Computed values

1T-TaSe$_2$ (P$\bar{3}$m1), wavelength: 633, thickness: 10 by r2SCAN → CIE b* 23, chroma √(a*² + b*²) 23, solar absorptance of a flat surface 52 %, luminous transmittance in daylight (10 nm film) 65 %, bandwidth of hyperbolic dispersion 0.35 eV, difference in %R between polarizations (λ = 633 nm) 39 points
BaSrBiSbO6 (R3) by r2SCAN (remark: signs depend on the cell's orientation) → piezoelectric polarisation per unit strain, e$_{11}$ -0.31 C m⁻², piezoelectric polarisation per unit strain, e$_{14}$ 0.89 C m⁻², piezoelectric polarisation per unit strain, e$_{15}$ -1.02 C m⁻², piezoelectric polarisation per unit strain, e$_{22}$ 0.57 C m⁻², piezoelectric polarisation per unit strain, e$_{31}$ -0.60 C m⁻², piezoelectric polarisation per unit strain, e$_{33}$ -0.94 C m⁻²
Ta$_5$NbC$_4$ (C2/m) by r2SCAN → real permittivity ε′ at 633 nm 3.8, imaginary permittivity ε″ at 633 nm 23
HfZr$_2$In (P4/mmm) by r2SCAN → ⟨q$_{Bader}$⟩(Hf) 0.29 e, ⟨q$_{Bader}$⟩(Zr) 0.56 e, ⟨q$_{Bader}$⟩(In) -1.41 e
CaTi2O4-type MgAl$_2$O$_4$, phosphorus substituting for magnesium (PMg), 25% P-doped by LDA → total spin magnetic moment of the cell 0.996 μB, largest on-site spin moment 0.398 μB
MnIrAl2 (I4/mmm) by r2SCAN → interband ε$_2$ averaged over 800–2500 nm 23
Sr$_3$B$_2$S$_6$(110) surface (C2/c), Sr-terminated, with S beneath, from the bulk band edges by r2SCAN → valence band maximum below the vacuum level 4.55 eV
TiCoB (P$\bar{6}$2m) by r2SCAN → Drude plasma frequency 3.65 eV, square root of the mean-square Fermi velocity 4.38 ×10⁵ m/s, ρλ 16.7 ×10⁻¹⁶ Ω m², lowest Drude plasma frequency 1.08 eV, largest intraband plasma frequency 6.13 eV, product of bulk resistivity and mean free path (ρ$_{0λ}$) along the optimal axis 6.05 ×10⁻¹⁶ Ω m²
BaIrS$_2$ (Cmcm) by LAK (remark: doubtful: it includes the strain energy of another functional's geometry) → formation energy per atom -1.33 eV per atom
Ti$_3$Ag$_4$ (I4/mmm) by PBEsol → D(E) averaged from about 0.4 eV below to about 0.4 eV above E$_F$ 0.661 states/eV per atom, near-E$_F$ spin polarization 7.29 %, largest on-site spin moment 0.477 μB
Ag$_7$SbSe$_6$ (R3) by HSE06 → calculated E$_{gap}$ 0.00 eV
LiNb$_6$Cl$_{19}$ (Pmma), hydrogen interstitial defect ($\mathrm{H_{i}}$) by HSE06 → donor level (0/+) above E$_v$ 0.90 eV, donor level (0/+) below E$_c$ 0.78 eV
VRu$_3$ (Pm$\bar{3}$m) by MACE-MPA-0 (machine-learned potential) → longitudinal acoustic velocity (polycrystalline average) 6.221 km/s, transverse wave speed c$_T$ in a polycrystalline solid 3.250 km/s, Debye characteristic temperature from elastic data 451.3 K
NaLa$_2$BiSeS (P$\bar{3}$m1) by HSE06 → calculated E$_{gap}$ 0.61 eV
Sr6Te5Se (C2/m) by r2SCAN+rVV10 → E above hull 11 meV/atom, cohesive energy per atom 4.33 eV per atom, D$_{calc}$ 4.79 g/cc, formation energy E$_f$ calculated with spin–orbit coupling (SOC) -2.080 eV per atom
Sr$_8$NiIn$_2$ (C2/m) by r2SCAN → ⟨q$_{Bader}$⟩(Sr) 0.89 e, ⟨q$_{Bader}$⟩(Ni) -2.23 e, ⟨q$_{Bader}$⟩(In) -2.46 e
Ca$_2$AuGa (Amm2) by r2SCAN → nearest-neighbour Au–Ga distance 2.67 Å, nearest-neighbour Ca–Au distance 3.10 Å, nearest-neighbour Ca–Ga distance 3.10 Å
Y$_2$CuAuO$_4$ (P$\bar{6}$m2) by r2SCAN → u$_{rms}$,∥c(Y, 298 K) 0.125 Å, root-mean-square displacement of yttrium perpendicular to the c axis at 298 K 0.069 Å, u$_{rms}$,∥c(Cu, 298 K) 0.079 Å, root-mean-square displacement of copper perpendicular to the c axis at 298 K 0.131 Å, u$_{rms}$,∥c(Au, 298 K) 0.079 Å, root-mean-square displacement of gold perpendicular to the c axis at 298 K 0.114 Å
Cu$_4$AlGa$_3$Te$_8$ (C2) by r2SCAN → direction-averaged hole mass m$_h$ (harmonic mean) 0.199 m0, CuGaTe$_2$–CuAlTe$_2$ mixing energy (I$\bar{4}$2d endmembers as reference) 0.343 meV/atom
Ba$_3$Sc$_2$O$_5$Br$_2$ (I4/mmm) by an optimally tuned hybrid (PBE-based) → tuned SR EXX fraction 24.0 %, spread Ω of the Wannier function used in the optimal tuning 1.63 Å²
Tm6Zn23 (Fm-3m) by r2SCAN → unscreened Drude plasma frequency ħω_p 3.41 eV, lowest plasmon energy 13.08 eV, −Re(ε)/Im(ε) at a wavelength of 633 nm 0.21, solar-weighted absorptance of an optically thick sample 37 %, luminous transmittance T$_{lum}$ for a 10 nm thin film 18 %, interband ε$_2$ averaged over 800–2500 nm 46
Ba$_4$Pt$_3$O$_9$ (P1) by r2SCAN → E above hull 0.0 meV/atom, cohesive energy per atom 5.10 eV per atom, D$_{calc}$ 8.32 g/cc, formation energy E$_f$ calculated with spin–orbit coupling (SOC) -1.937 eV per atom
Au1 N1 Zr3 (#63) by r2SCAN → electronic density of states N(E$_F$) with SO coupling 0.63 per eV per atom
Ba$_5$N$_4$ (Cmce) by SevenNet-0+D3(BJ) (machine-learned potential) (remark: doubtful: it relaxed to a cell whose proportions differ from the given one's by over 8%) → formation energy per atom -0.41 eV per atom